Zn₇AuLa₂ (P4̄m2) / r2SCAN meta-GGA / ε_2^inter(3 eV): 6.2 / ε_2^inter(5 eV): 7.6
Sn₄BaSb₂ (R3̄m) / r2SCAN+rVV10 / ε_2^inter(0.5 eV): 63 / ε_2^inter(0.75 eV): 35 / ε_2^inter(1 eV): 27 / ε_2^inter(1.25 eV): 26 / ε_2^inter(1.5 eV): 40 / ε_2^inter(2 eV): 30
InIrBaGe (P4/nmm) / r2SCAN meta-GGA / ε_2^inter(0.5 eV): 26 / ε_2^inter(0.75 eV): 29 / ε_2^inter(1 eV): 23 / ε_2^inter(1.25 eV): 18 / ε_2^inter(1.5 eV): 17 / ε_2^inter(2 eV): 11
TaZr₂HfN (P4/mmm) / r2SCAN meta-GGA / ε_2^inter(3 eV): 15 / ε_2^inter(5 eV): 7.3
Sn₂Pd₂Sr (I4/mmm) / r2SCAN meta-GGA / ε_2^inter(0.5 eV): 38 / ε_2^inter(0.75 eV): 18 / ε_2^inter(1 eV): 16 / ε_2^inter(1.25 eV): 14 / ε_2^inter(1.5 eV): 12 / ε_2^inter(2 eV): 6.8
ZnCa₂Ba₂ (I4/mmm) / r2SCAN meta-GGA / ε_2^inter(3 eV): 3.5 / ε_2^inter(5 eV): 3.5
CuNi₄Sc₅ (P4/mmm) / r2SCAN meta-GGA / ε_2^inter(3 eV): 11 / ε_2^inter(5 eV): 9.3
ZrNi4Si2 (P42/mnm) / r2SCAN meta-GGA / ε_2^inter(0.5 eV): 119 / ε_2^inter(0.75 eV): 52 / ε_2^inter(1 eV): 29 / ε_2^inter(1.25 eV): 32 / ε_2^inter(1.5 eV): 31 / ε_2^inter(2 eV): 15